Simulation summary

Calculations on monoclinic Na2NbO6Ta (C2/c) with MACE-MPA-0 (machine-learned potential) yield a cell volume of 563.8 Å³ and a number of atoms in the cell of 40. Calculations on monoclinic Al4AsN3 (Cm) with PET-OMat-S (machine-learned potential) yield a cell volume of 212.4 Å³ and a number of formula units Z of 2. With DFT (PBEsol), we obtain for monoclinic Ag4AlB2GaS8 (C2) a cell volume (32 atoms) of 581.5 Å³ and a volume per atom of 18.17 Å³. With r2SCAN meta-GGA, we obtain for tetragonal AgLaMgPb2 (I-4m2) a cell volume of 271.6 Å³ and a number of atoms in the cell of 10. Calculations on ScNbO2 (P21/m) with r2SCAN meta-GGA yield a cell volume of 109.4 Å³ and a number of formula units Z of 2. Calculations on monoclinic AlInO3 (C2/m) with BEEF-vdW yield a cell volume (20 atoms) of 241.3 Å³ and a volume per atom of 12.07 Å³. Calculations on Cs2BaCd2Se4 (C2/m) with r2SCAN meta-GGA yield a cell volume of 644.7 Å³, a number of atoms in the cell of 18 and a volume per atom of 35.82 Å³. Calculations on orthorhombic C2Pb3Sn (C222_1) with DFT (PBEsol) yield a cell volume (24 atoms) of 590.6 Å³ and a volume per atom of 24.61 Å³. Calculations on tetragonal FKO2Sn (P4/mmm) with r2SCAN meta-GGA yield a cell volume (Z = 1) of 68.80 Å³. With r2SCAN meta-GGA, we obtain for hexagonal CoNbP (P-62m) a cell volume (9 atoms) of 114.4 Å³. With r2SCAN+rVV10, we obtain for Cs3SbO4 (I-42m) a cell volume (16 atoms) of 408.3 Å³. Calculations on cubic GaRhSc2 (Fm-3m) with r2SCAN meta-GGA yield a cell volume of 282.6 Å³ and a number of formula units Z of 4. With PET-OMat-S (machine-learned potential), we obtain for Cu3AsSe4 (Pm) a cell volume of 178.5 Å³ and a number of atoms in the cell of 8. With EAM (force field), we obtain for tetragonal Al5Co (P4/mmm) a cell volume (Z = 1) of 93.93 Å³. Calculations on tetragonal AuCa4Pt (P4/mmm) with vdW-DF-C09 yield a cell volume of 172.1 Å³ and a number of formula units Z of 1. With DFT-LDA, we obtain for hexagonal Ba2CuPdSb2 (P-6m2) a cell volume (6 atoms) of 166.5 Å³ and a volume per atom of 27.74 Å³. With r2SCAN+rVV10, we obtain for orthorhombic HgS4Tl2 (P2_12_12_1) a cell volume of 716.0 Å³ and a number of formula units Z of 4. With r2SCAN meta-GGA, we obtain for LaYCo2Ge4 (Amm2) a cell volume (16 atoms) of 295.0 Å³ and a volume per atom of 18.44 Å³. With r2SCAN meta-GGA, we obtain for monoclinic GaSc8Sn2 (C2/m) a cell volume (Z = 2) of 511.1 Å³. With r2SCAN+rVV10, we obtain for rhombohedral As2K4Na (R-3m) a cell volume (hexagonal axes, 42 atoms) of 1380 Å³ and a volume per atom of 32.85 Å³. With MS2, we obtain for tetragonal As2PSc4Se (P4/mmm) a cell volume of 159.6 Å³ and a number of atoms in the cell of 8. Calculations on NiAs-type CuSn with rev-vdW-DF2 yield a cell volume of 75.91 Å³, a number of formula units Z of 2 and a volume per atom of 18.98 Å³. With r2SCAN+U, we obtain for monoclinic FeNpO5Sr (C2/c) a cell volume of 486.4 Å³ and a number of atoms in the cell of 32. Calculations on monoclinic Ag4NiSn (C2/m) with DFT (PBEsol) yield a cell volume of 197.7 Å³ and a number of atoms in the cell of 12. Calculations on tetragonal As2Co2La (I4/mmm) with PET-OMat-S (machine-learned potential) yield a cell volume of 174.4 Å³, a number of atoms in the cell of 10 and a volume per atom of 17.44 Å³. Calculations on orthorhombic Bi2O5Te (Aem2) with r2SCAN+rVV10 yield a cell volume of 1043 Å³, a number of atoms in the cell of 64 and a volume per atom of 16.30 Å³. Calculations on rock-salt MgSe (Fm-3m) with DFT (PBE) yield a cell volume of 166.7 Å³ and a number of atoms in the cell of 8. Calculations on tetragonal Bi2Ca2CsRb (P4mm) with DFT (PBEsol) yield a cell volume of 257.0 Å³ and a number of formula units Z of 1. Calculations on monoclinic Ge4NbO16Sc2Ta (C2) with SevenNet-l3i5+D3(BJ) (machine-learned potential) yield a cell volume of 488.6 Å³ and a number of atoms in the cell of 48. Calculations on orthorhombic Hf2O6Pd (P2_12_12_1) with r2SCAN meta-GGA yield a cell volume of 426.6 Å³ and a number of formula units Z of 4. With r2SCAN meta-GGA, we obtain for tetragonal AgLiS4SiSr (I-4) a cell volume of 338.6 Å³ and a number of atoms in the cell of 16. Calculations on monoclinic Bi3SbTe6 (Pm) with PBE+D3(BJ) yield a cell volume of 330.8 Å³ and a number of atoms in the cell of 10.